Computed values

DFT (r2SCAN) predicts that Cu3SSe2TaTe (Cm, no. 8) has a u_rms(S) along a at 298 K of 0.095 Å, a root-mean-square displacement of sulfur atoms along b at 298 K of 0.104 Å and a root-mean-square displacement of sulfur along the c axis at 298 K of 0.100 Å.
r²SCAN+rVV10 gives Ag2MnSnTe4 (I-42m, no. 121) a root-mean-square displacement of silver along the c axis at 298 K of 0.197 Å, an rms displacement of Ag perpendicular to c at 298 K of 0.193 Å, a root-mean-square displacement of manganese along the c axis at 298 K of 0.161 Å, an rms displacement of Mn perpendicular to c at 298 K of 0.143 Å, a root-mean-square displacement of tin along the c axis at 298 K of 0.127 Å and an rms displacement of Sn perpendicular to c at 298 K of 0.128 Å.
r²SCAN+U gives CrLi2O4V (C2/m, no. 12) a u_rms(V) along a at 298 K of 0.065 Å, a root-mean-square displacement of vanadium atoms along b at 298 K of 0.055 Å, a root-mean-square displacement of vanadium along the c axis at 298 K of 0.056 Å, a u_rms(O) along a at 298 K of 0.070 Å, a root-mean-square displacement of oxygen atoms along b at 298 K of 0.067 Å and a root-mean-square displacement of oxygen along the c axis at 298 K of 0.070 Å.
r²SCAN+U predicts that NiO3Sn (R-3, no. 148) has a root-mean-square displacement of nickel along the c axis at 298 K of 0.066 Å, an rms displacement of Ni perpendicular to c at 298 K of 0.065 Å, a root-mean-square displacement of tin along the c axis at 298 K of 0.061 Å, an rms displacement of Sn perpendicular to c at 298 K of 0.055 Å, a root-mean-square displacement of oxygen along the c axis at 298 K of 0.073 Å and an rms displacement of O perpendicular to c at 298 K of 0.068 Å.
DFT (r2SCAN) predicts that O5SiZn2 (Imm2, no. 44) has a u_rms(O) along a at 298 K of 0.103 Å, a root-mean-square displacement of oxygen atoms along b at 298 K of 0.108 Å and a root-mean-square displacement of oxygen along the c axis at 298 K of 0.106 Å.
DFT (r2SCAN) predicts that In2O3 (Pbca, no. 61) has a u_rms(In) along a at 298 K of 0.062 Å, a root-mean-square displacement of indium atoms along b at 298 K of 0.065 Å, a root-mean-square displacement of indium along the c axis at 298 K of 0.065 Å, a u_rms(O) along a at 298 K of 0.072 Å, a root-mean-square displacement of oxygen atoms along b at 298 K of 0.076 Å and a root-mean-square displacement of oxygen along the c axis at 298 K of 0.075 Å.
r²SCAN+U gives CoO10P2V2 (P21/c, no. 14) a u_rms(Co) along a at 298 K of 0.075 Å, a root-mean-square displacement of cobalt atoms along b at 298 K of 0.070 Å, a root-mean-square displacement of cobalt along the c axis at 298 K of 0.082 Å, a u_rms(V) along a at 298 K of 0.061 Å, a root-mean-square displacement of vanadium atoms along b at 298 K of 0.065 Å and a root-mean-square displacement of vanadium along the c axis at 298 K of 0.068 Å.
DFT (r2SCAN) gives AsGaSZn (R3m, no. 160) a root-mean-square displacement of sulfur along the c axis at 298 K of 0.085 Å and an rms displacement of S perpendicular to c at 298 K of 0.091 Å.
DFT (r2SCAN) predicts that GaO4Ru (P21/c, no. 14) has a u_rms(Ga) along a at 298 K of 0.063 Å, a root-mean-square displacement of gallium atoms along b at 298 K of 0.069 Å, a root-mean-square displacement of gallium along the c axis at 298 K of 0.065 Å, a u_rms(Ru) along a at 298 K of 0.051 Å, a root-mean-square displacement of ruthenium atoms along b at 298 K of 0.052 Å and a root-mean-square displacement of ruthenium along the c axis at 298 K of 0.050 Å.
r²SCAN+U gives Rb2LiVCl6 (C2/m) a u_rms(V) along a at 298 K of 0.115 Å, a root-mean-square displacement of vanadium atoms along b at 298 K of 0.114 Å, a root-mean-square displacement of vanadium along the c axis at 298 K of 0.112 Å, a u_rms(Cl) along a at 298 K of 0.160 Å, a root-mean-square displacement of chlorine atoms along b at 298 K of 0.161 Å and a root-mean-square displacement of chlorine along the c axis at 298 K of 0.163 Å.
DFT (r2SCAN) predicts that Ba3O9Sc2W (P-3m1, no. 164) has a root-mean-square displacement of barium along the c axis at 298 K of 0.078 Å, an rms displacement of Ba perpendicular to c at 298 K of 0.079 Å, a root-mean-square displacement of scandium along the c axis at 298 K of 0.061 Å, an rms displacement of Sc perpendicular to c at 298 K of 0.062 Å, a root-mean-square displacement of tungsten along the c axis at 298 K of 0.051 Å and an rms displacement of W perpendicular to c at 298 K of 0.052 Å.